Simulation summary

Calculations on P4/nmm LaOBr(001) on P-6m2 WN(10-10) with r2SCAN+rVV10 (remark: this method missed its lab check) yield a static permittivity of the film along the normal of 11.1.
With r2SCAN, we obtain for La2CoRhGe4 [Amm2] a mean Bader charge (La) of 1.54 e, a mean Bader charge (Co) of -0.36 e, a mean Bader charge (Rh) of -0.92 e and a mean Bader charge (Ge) of -0.45 e.
Calculations on monocelsian (barium aluminum silicate) with r2SCAN yield a field gradient Vzz (Ba) of -6.77 ×10²¹ V/m², a field gradient's asymmetry (Ba) of 0.88, a quadrupole coupling size (Ba) of 38.7 MHz and a highest NQR line (Ba) of 21.7 MHz.
Calculations on a (100)-oriented surface of α-LiNbWO$_{6}$ (top layer 3 O, then LiNbW) with r2SCAN yield a surface energy of 0.86 J/m².
With r2SCAN+rVV10 shifted to the HSE06 gap, we obtain for KBaCuBr$_{4}$ [P2$_{1}$/m] an onset of direct absorption at 1 per μm of 4.23 eV, a calculated onset above band gap of 0.28 eV, an onset of direct absorption at 10 per μm of 5.15 eV, a direct absorption at 589 nm of 0.00 per μm and an efficiency of an ideal solar cell 0.5 μm thick by direct absorption of 0.0 %.
Calculations on AgInP$_{2}$Se$_{6}$ [P$\bar{3}$1c] with r2SCAN+rVV10 yield a rms displacement at 298 K (Se, c) of 0.142 Å and a rms displacement at 298 K (Se, perpendicular to c) of 0.119 Å.
Measurements on SiO2 (P1) find a density of 2.281 g/cm³ (α-tridymite, triclinic (pseudo-orthorhombic)). Calculations on SiO2 [P1] with PBEsol yield a lattice constant a of 4.932 Å, a lattice constant b of 7.104 Å, a lattice constant c of 7.110 Å, a density of 1.934 g/cm³ and a mean distance to the nearest neighbour of 1.621 Å.
Calculations on LiInTeS4 [Imma] with r2SCAN yield an energy above hull of 50 meV/atom, a cohesive energy of 3.18 eV/atom, a density of 3.90 g/cm³ and a formation energy with spin-orbit coupling of -0.592 eV/atom.
With r2SCAN, we obtain for LaMg$_{2}$VN$_{4}$ [Pmn2$_{1}$] a vibrational free energy (50 K) of 72 meV/atom, a vibrational free energy (100 K) of 70 meV/atom, a vibrational free energy (200 K) of 62 meV/atom, a vibrational free energy (298 K) of 47 meV/atom, a vibrational free energy (600 K) of -34 meV/atom and a vibrational free energy (1000 K) of -196 meV/atom.
With r2SCAN+U and HSE06, we obtain for LiFeSiO$_{4}$ [Pc] a static permittivity of 6.0.
With HSE06, we obtain for a randomly mixed alloy of AgIn$_{x}$Rh$_{1-x}$O$_{2}$ (x = 0.733) [R$\bar{3}$m] a calculated band gap with spin-orbit coupling of 1.70 eV, a calculated least direct gap of 2.19 eV and a calculated gap bowing of 1.59 eV.
Calculations on RhCo5Ni4 [P3m1] (-2.25% biaxial strain in the (0001) plane) with MS-PBEl yield a calculated band gap of 0.00 eV.